Computed values

| Crystal | Symmetry | Theory | Spin magnetisation [T] | experiment |
|---|---|---|---|---|
| orthorhombic Co<sub>6</sub>Ni<sub>5</sub>Rh | Cmmm, orthorhombic | r2SCAN with spin–orbit coupling | 1.42 | - |
| NiPt | I4/mmm | r2SCAN with spin–orbit coupling | 0.51 | NiPt (disordered, Fm-3m): saturation moment per atom = 0.25 μB (disordered, vibrating sample magnetometer) |
| trigonal NbW<sub>3</sub>Fe<sub>8</sub> | P3m1, trigonal | r2SCAN with spin–orbit coupling | 1.52 | - |
| cubic YCo<sub>4</sub>Zn | F-43m, cubic | r2SCAN with spin–orbit coupling | 0.83 | - |
| FeNi5Pt2 | I4/mmm | r2SCAN with spin–orbit coupling | 0.89 | - |
| Mg4CoSn | Immm | r2SCAN with spin–orbit coupling | 0.10 | - |